Calculated properties

HSE06 run on Mn3PtN antiperovskite (remark: not the ground state) finished: unit cell volume (5 atoms) = 65.93 Å³, volume per atom = 13.19 Å³
MACE-MPA-0 (machine-learned potential) run on barium lead zirconium oxide BaPbZr2O6 [P4/mmm, tetragonal] finished: volume of the unit cell = 151.7 Å³, number of formula units Z = 1
r2SCAN run on CdMn5Al4As4Se6 [Pm, monoclinic] finished: unit-cell volume = 487.0 Å³, number of atoms in the cell = 20, volume per atom = 24.35 Å³
r2SCAN+rVV10 run on La2Ge2S [R-3m, rhombohedral] finished: volume of the conventional unit cell (hexagonal axes, Z = 3) = 367.5 Å³
r2SCAN+U run on ZnNiGe2O6 [P21/c, monoclinic] finished: volume of the conventional unit cell = 454.0 Å³, number of atoms in the cell = 40
r2SCAN+rVV10 run on radium platinum uranium oxide Ra2PtUO6 [I4/m, tetragonal] finished: conventional cell volume = 328.8 Å³, number of atoms in the cell = 20
MACE-MPA-0 (machine-learned potential) run on Na5CoSeO2 [P4/mmm, tetragonal] finished: volume of the conventional unit cell (Z = 1) = 179.4 Å³
r2SCAN+rVV10 run on cesium chromium vanadium oxide CsCrV2O7 [P2/c, monoclinic] finished: cell volume (22 atoms) = 286.0 Å³, volume per atom = 13.00 Å³
r2SCAN+U run on thallium pyrovanadate (Tl4V2O7) [P-3m1, trigonal] finished: cell volume (13 atoms) = 237.6 Å³
r2SCAN run on calcium titanium ruthenium oxide Ca2TiRuO6 [P21/c, monoclinic] finished: unit-cell volume (20 atoms) = 224.8 Å³
MACE-MPA-0+D3(BJ) (machine-learned potential) run on Sb4O7 [P-1, triclinic] finished: unit cell volume = 324.8 Å³, number of atoms in the cell = 22, volume per atom = 14.76 Å³
r2SCAN+rVV10 run on sodium zirconium sulfide Na2ZrS3 [C2/m, monoclinic] finished: volume of the unit cell (24 atoms) = 496.3 Å³, volume per atom = 20.68 Å³
r2SCAN run on lutetium platinum germanide LuPt2Ge [Pnma, orthorhombic] finished: volume of the conventional unit cell = 282.2 Å³, number of atoms in the cell = 16
PBEsol run on La4Ag6CuNi [Fmm2] finished: unit-cell volume = 1081 Å³, number of formula units Z = 4, volume per atom = 22.51 Å³
r2SCAN run on NbVN2 [P-6m2] finished: cell volume = 38.94 Å³, number of atoms in the cell = 4, volume per atom = 9.734 Å³
PET-MAD-S 1.6 (machine-learned potential) run on Pb4Se3Te [C2/m] finished: unit cell volume (16 atoms) = 495.5 Å³
r2SCAN+rVV10 run on AgAl3Sb2Te2 [Pmc21, orthorhombic] finished: cell volume (16 atoms) = 475.7 Å³
PET-OMat-S (machine-learned potential) run on potassium cyanide (KCN) [R3m, rhombohedral] finished: unit cell volume (hexagonal axes) = 183.9 Å³, number of formula units Z = 3, volume per atom = 20.43 Å³
LDA run on titanium disulfide (TiS2) [P-3m1, trigonal] finished: unit-cell volume (3 atoms) = 51.78 Å³, volume per atom = 17.26 Å³
r2SCAN run on intermetallic Pd3Au [Cmmm, orthorhombic] finished: unit cell volume (Z = 2) = 124.5 Å³
r2SCAN+rVV10 run on intermetallic Sc2RuCu [P4/mmm, tetragonal] finished: volume of the unit cell = 66.12 Å³, number of formula units Z = 1
r2SCAN run on TiMn4Al3 [P4/mmm] finished: unit cell volume = 113.5 Å³, number of formula units Z = 1, volume per atom = 14.19 Å³
BEEF-vdW run on CuGa3As2Te2 [P-4m2] finished: volume of the unit cell = 212.4 Å³, number of formula units Z = 1
r2SCAN run on titanium indium lead nitride Ti4InPbN2 [P-6m2, hexagonal] finished: volume of the conventional unit cell (8 atoms) = 119.0 Å³